[r2SCAN+rVV10] PaTe2Cl2 (C2/m): energy above hull = 28 meV/atom, cohesive energy = 4.37 eV/atom, states at Fermi level = 0.41 per eV per atom, unenhanced Sommerfeld coefficient = 4.80 mJ/(mol K²), density = 6.05 g/cm³, formation energy with spin-orbit coupling = -1.480 eV/atom
[r²SCAN] tetragonal Ru2CeGe2 (I4/mmm): energy above hull = 0.0 meV/atom, cohesive energy = 5.58 eV/atom, states at Fermi level = 0.58 per eV per atom, unenhanced Sommerfeld coefficient = 6.80 mJ/(mol K²), density = 8.87 g/cm³; vs observed: Sommerfeld coefficient 20 mJ/(mol K²)
[r²SCAN] tetragonal Ga2Ir2CoFeTi2 (P-4m2): energy above hull = 41 meV/atom, cohesive energy = 5.50 eV/atom, states at Fermi level = 0.18 per eV per atom, unenhanced Sommerfeld coefficient = 3.36 mJ/(mol K²), density = 11.4 g/cm³, formation energy with spin-orbit coupling = -0.655 eV/atom
[r²SCAN] tetragonal InV2Ti2 (I4/mmm): energy above hull = 17 meV/atom, cohesive energy = 4.36 eV/atom, states at Fermi level = 0.87 per eV per atom, unenhanced Sommerfeld coefficient = 10.30 mJ/(mol K²), density = 6.19 g/cm³
[r²SCAN] Zr6PdZn (Pm-3): energy above hull = 66 meV/atom, cohesive energy = 5.17 eV/atom, states at Fermi level = 1.27 per eV per atom, unenhanced Sommerfeld coefficient = 24.00 mJ/(mol K²), density = 7.26 g/cm³
[r²SCAN] rhombohedral ZnY8Se4S3 (R-3m): energy above hull = 9 meV/atom, cohesive energy = 5.26 eV/atom, states at Fermi level = 0.49 per eV per atom, unenhanced Sommerfeld coefficient = 18.2 mJ/(mol K²), density = 5.35 g/cm³
[r²SCAN] rhombohedral ordered CuTe0.5Se0.5 (R3m): energy above hull = 30 meV/atom, cohesive energy = 3.26 eV/atom, states at Fermi level = 0.80 per eV per atom, unenhanced Sommerfeld coefficient = 3.74 mJ/(mol K²), density = 6.19 g/cm³, formation energy with spin-orbit coupling = -0.117 eV/atom
[r²SCAN] MgTi2NiPt2Zn2 (P-4m2): energy above hull = 89 meV/atom, cohesive energy = 4.35 eV/atom, states at Fermi level = 0.28 per eV per atom, unenhanced Sommerfeld coefficient = 5.20 mJ/(mol K²), density = 10 g/cm³, formation energy with spin-orbit coupling = -0.591 eV/atom
[r²SCAN] tetragonal Rh4Sc3Ge (P4/mmm): energy above hull = 39 meV/atom, cohesive energy = 5.68 eV/atom, states at Fermi level = 0.43 per eV per atom, unenhanced Sommerfeld coefficient = 8.08 mJ/(mol K²), density = 8.20 g/cm³
[r²SCAN] tetragonal AlMn2Sc (P4mm): energy above hull = 81 meV/atom, cohesive energy = 3.74 eV/atom, states at Fermi level = 0.42 per eV per atom, unenhanced Sommerfeld coefficient = 3.96 mJ/(mol K²), density = 4.53 g/cm³
[r²SCAN] orthorhombic AgNi2Ca2 (Immm): energy above hull = 76 meV/atom, cohesive energy = 3.39 eV/atom, states at Fermi level = 0.40 per eV per atom, unenhanced Sommerfeld coefficient = 4.75 mJ/(mol K²), density = 5.19 g/cm³
[r²SCAN] fcc Li: energy above hull = 0.0 meV/atom, cohesive energy = 1.58 eV/atom, states at Fermi level = 0.47 per eV per atom, unenhanced Sommerfeld coefficient = 1.10 mJ/(mol K²), density = 0.55 g/cm³; vs observed: density 0.5445 g/cm³ (ccp, 78 K); Li (Im-3m): cohesive energy 1.651 eV per atom (sublimation enthalpy), Sommerfeld coefficient 1.6 mJ/(mol K²)